* Y₃SiN₄F (space group I4/mcm, #140): r2SCAN+U ΔSCF, scaled to measurement estimated E_abs (Ce³⁺, lowest 4f→5d) 1.95 eV
* NaSrCaSi₄O₁₀F (space group P1̄, #2), site: Sr: r2SCAN+U ΔSCF, scaled to measurement estimated E_abs (Ce³⁺, lowest 4f→5d) 3.74 eV
* BaSrSiS₄ (space group Pnma, #62): r2SCAN+U ΔSCF, scaled to measurement estimated E_abs (Ce³⁺, lowest 4f→5d) 3.23 eV
* YAlBr₆ (space group P1̄, #2): r2SCAN+U ΔSCF, scaled to measurement estimated E_abs (Ce³⁺, lowest 4f→5d) 3.29 eV
* YOI (space group P4/nmm): r2SCAN+U ΔSCF, scaled to measurement estimated E_abs (Ce³⁺, lowest 4f→5d) 3.20 eV
* Li₂Sr₃Y₂Mg₁₁N₁₂ (space group C2/m, #12): r2SCAN+U ΔSCF, scaled to measurement estimated E_abs (Ce³⁺, lowest 4f→5d) 1.71 eV